Y5Al2Sb [I4/mcm] by r²SCAN => distance to the convex hull 21 meV atom⁻¹, cohesive energy E_c 4.41 eV per atom, D(E_F) 0.90 per eV per atom, bare electronic specific heat coefficient γ 16.96 mJ/(mol K²), density ρ 4.73 g/cm^3, formation energy E_f calculated with spin–orbit coupling (SOC) -0.614 eV per atom
InSn₃Te₄ [P4/mmm] by r2SCAN+rVV10 => distance to the convex hull 20 meV atom⁻¹, cohesive energy E_c 3.19 eV per atom, D(E_F) 0.19 per eV per atom, bare electronic specific heat coefficient γ 3.52 mJ/(mol K²), density ρ 6.52 g/cm^3, formation energy E_f calculated with spin–orbit coupling (SOC) -0.292 eV per atom
Ta₅Nb₄V [P4/mmm] by r²SCAN => distance to the convex hull 32 meV atom⁻¹, cohesive energy E_c 7.01 eV per atom, D(E_F) 1.22 per eV per atom, bare electronic specific heat coefficient γ 28.7 mJ/(mol K²), density ρ 12.46 g/cm^3, formation energy E_f calculated with spin–orbit coupling (SOC) 0.005 eV per atom
PbFCl-type zirconium oxysulfide (ZrOS) by r2SCAN, harmonic => ratio of the frequencies just above and just below the lowest phonon gap in r2SCAN (1 for a gapless spectrum) 1, E_ZPE (r2SCAN) 58.5 meV atom⁻¹, vib. entropy (298 K, r2SCAN) 59.4 J/(mol K)
AuSn₄ with 1/4 substitution of Au atoms by Pd by r²SCAN => reaction volume change ΔV/V_0 (elements → compound) -1.15 %, formation enthalpy ΔH_f -0.118 eV/atom, ΔE vs. competing phases 0.022 eV/atom
strontium metatantalate (SrTa2O6) [P4/mmm] by r²SCAN => heat capacity at 50 K and constant volume 32.4 J/(mol K), heat capacity at 100 K and constant volume 84.6 J/(mol K), heat capacity at 200 K and constant volume 146.7 J/(mol K), heat capacity at 298 K and constant volume 176.4 J/(mol K), heat capacity at 600 K and constant volume 208.8 J/(mol K), heat capacity at 1000 K and constant volume 218.7 J/(mol K)
Sr₆Pd₂PtN [P2₁/c] by r²SCAN => distance to the convex hull 87 meV atom⁻¹, cohesive energy E_c 3.52 eV per atom, D(E_F) 0.62 per eV per atom, bare electronic specific heat coefficient γ 14.6 mJ/(mol K²), density ρ 5.32 g/cm^3, formation energy E_f calculated with spin–orbit coupling (SOC) -0.556 eV per atom
MgRuAgSi [F-43m] by PBEsol+DMFT => electronic specific heat coefficient 4.992 mJ/(mol K²)
RbMoTeO₆ [P-31c] by PBEsol+DMFT => electronic specific heat coefficient 8.163 mJ/(mol K²)
ZrPt5Si [P4/mmm] by r²SCAN => distance to the convex hull 0.0 meV atom⁻¹, cohesive energy E_c 6.55 eV per atom, D(E_F) 0.18 per eV per atom, bare electronic specific heat coefficient γ 2.94 mJ/(mol K²), density ρ 16.32 g/cm^3, formation energy E_f calculated with spin–orbit coupling (SOC) -0.973 eV per atom
NiIn2 [Fm-3m] by PBEsol+DMFT => electronic specific heat coefficient 3.486 mJ/(mol K²)
Rb₄Sc₃PaSe₈ [R-3m] by r2SCAN+rVV10 => distance to the convex hull 20 meV atom⁻¹, cohesive energy E_c 4.55 eV per atom, D(E_F) 0.58 per eV per atom, bare electronic specific heat coefficient γ 21.9 mJ/(mol K²), density ρ 4.94 g/cm^3, formation energy E_f calculated with spin–orbit coupling (SOC) -1.772 eV per atom
HfGa₁₂ [Im-3] by r²SCAN => distance to the convex hull 101 meV atom⁻¹, cohesive energy E_c 3.14 eV per atom, D(E_F) 0.50 per eV per atom, bare electronic specific heat coefficient γ 15.3 mJ/(mol K²), density ρ 7.31 g/cm^3, formation energy E_f calculated with spin–orbit coupling (SOC) -0.026 eV per atom
K4Ru2OCl10 [I4/mmm] by r2SCAN+rVV10 => heat capacity at 50 K and constant volume 139 J/(mol K), heat capacity at 100 K and constant volume 260 J/(mol K), heat capacity at 200 K and constant volume 355 J/(mol K), heat capacity at 298 K and constant volume 386 J/(mol K), heat capacity at 600 K and constant volume 413 J/(mol K), heat capacity at 1000 K and constant volume 420 J/(mol K)
HgCdSe2 [P-4m2] by r2SCAN+rVV10 => lattice vibrational entropy at 50 K 46.8 J/(mol K), lattice vibrational entropy at 100 K 91.2 J/(mol K), lattice vibrational entropy at 200 K 150.8 J/(mol K), lattice vibrational entropy at 298 K 188.8 J/(mol K), lattice vibrational entropy at 600 K 257.6 J/(mol K), lattice vibrational entropy at 1000 K 308.4 J/(mol K)
Hf₂Rh₅Au [Pbam] by r²SCAN => distance to the convex hull 0.0 meV atom⁻¹, cohesive energy E_c 6.19 eV per atom, D(E_F) 0.69 per eV per atom, bare electronic specific heat coefficient γ 13.04 mJ/(mol K²), density ρ 14.41 g/cm^3, formation energy E_f calculated with spin–orbit coupling (SOC) -0.781 eV per atom